Calculated properties

- Ti2VMo2 in R-3m: DFT (r2SCAN) log moment slope with log volume 12.7, hydrostatic bulk modulus 171 GPa
- Mg2Ti3VS8 in Cm: DFT (r2SCAN) log moment slope with log volume 0.17, hydrostatic bulk modulus 81.6 GPa
- ZrMnAl in Amm2: DFT (r2SCAN) log moment slope with log volume 1.16, hydrostatic bulk modulus 97.5 GPa
- HfTiMnCo in F-43m, cubic: DFT (r2SCAN) log moment slope with log volume 3.28, hydrostatic bulk modulus 169 GPa
- RhPt6Al in P4/mmm: DFT (r2SCAN) log moment slope with log volume 3.00, hydrostatic bulk modulus 251 GPa
- ScCoNiP2 in I-4m2: DFT (r2SCAN) log moment slope with log volume 1.48, hydrostatic bulk modulus 168 GPa
- orthorhombic barium vanadium trisulfide in Cmc2_1, orthorhombic: DFT (r2SCAN) log moment slope with log volume 0.26, hydrostatic bulk modulus 29.2 GPa
- MnScIrO6 in P-31c, trigonal: r2SCAN+U log moment slope with log volume 2.10, hydrostatic bulk modulus 160 GPa
- YMnNi4 in F-43m, cubic: DFT (r2SCAN) log moment slope with log volume 0.36, hydrostatic bulk modulus 147 GPa
- CrNiPt2 in P4/mmm, tetragonal: DFT (r2SCAN) log moment slope with log volume 0.89, hydrostatic bulk modulus 219 GPa
- EuNi9In2 in P4/mbm, tetragonal: DFT (r2SCAN) log moment slope with log volume 0.69, hydrostatic bulk modulus 143 GPa
- SrMnRuP2 in I-4m2: DFT (r2SCAN) log moment slope with log volume 0.75, hydrostatic bulk modulus 76.8 GPa
- Ta2VS6 in C2/m, monoclinic: r2SCAN+rVV10 log moment slope with log volume 0.67, hydrostatic bulk modulus 31.1 GPa
- CrFe2Rh2 in C2/c, monoclinic: DFT (r2SCAN) log moment slope with log volume 0.90, hydrostatic bulk modulus 177 GPa
- CoNi4Al5 in P4/mmm, tetragonal: DFT (r2SCAN) log moment slope with log volume 2.64, hydrostatic bulk modulus 177 GPa
- YFeC2 in Cc, monoclinic: DFT (r2SCAN) log moment slope with log volume 1.75, hydrostatic bulk modulus 161 GPa
- cubic Laves phase YFe2: DFT (r2SCAN) log moment slope with log volume 0.88, hydrostatic bulk modulus 93.8 GPa
- Ca2Ir3O8 in R-3m, rhombohedral: DFT (r2SCAN) log moment slope with log volume 0.38, hydrostatic bulk modulus 130 GPa
- MnFeAlSi in Pmmm, orthorhombic: DFT (r2SCAN) log moment slope with log volume 1.04, hydrostatic bulk modulus 145 GPa
- Ti3Ir2Sn3 in P-62m: DFT (r2SCAN) log moment slope with log volume 2.85, hydrostatic bulk modulus 149 GPa
- Y3Co7Ni2 in R-3m, rhombohedral: DFT (r2SCAN) log moment slope with log volume 1.13, hydrostatic bulk modulus 126 GPa
- Y4PdIn3 in P4/mmm, tetragonal: DFT (r2SCAN) log moment slope with log volume 0.93, hydrostatic bulk modulus 67.7 GPa
- FeNiCu2 in P4mm: DFT (r2SCAN) log moment slope with log volume 0.51, hydrostatic bulk modulus 174 GPa
- La5Ge2C2 in Pbam, orthorhombic: DFT (r2SCAN) log moment slope with log volume 0.69, hydrostatic bulk modulus 57.1 GPa
- Nb2CrMn5B2 in P4/mbm, tetragonal: DFT (r2SCAN) log moment slope with log volume 2.70, hydrostatic bulk modulus 132 GPa
- Ba2Cr5S10 in P-1, triclinic: DFT (r2SCAN) log moment slope with log volume 0.35
- Sc3Hf2Co2 in C2/m: DFT (r2SCAN) log moment slope with log volume 3.00, hydrostatic bulk modulus 86.5 GPa
- Sc7Mg2 in P-31m, trigonal: DFT (r2SCAN) log moment slope with log volume 1.12, hydrostatic bulk modulus 51.4 GPa
- Sc3Ga in P6_3/mmc, hexagonal: DFT (r2SCAN) log moment slope with log volume 0.32, hydrostatic bulk modulus 70.3 GPa
- Ni6In2C in P4/mmm, tetragonal: DFT (r2SCAN) log moment slope with log volume 4.03, hydrostatic bulk modulus 176 GPa
- Sc3Zr2Fe2 in C2/m, monoclinic: DFT (r2SCAN) log moment slope with log volume 1.91, hydrostatic bulk modulus 72.0 GPa
- Y8RuZn2 in C2/m, monoclinic: DFT (r2SCAN) log moment slope with log volume 1.27, hydrostatic bulk modulus 54.7 GPa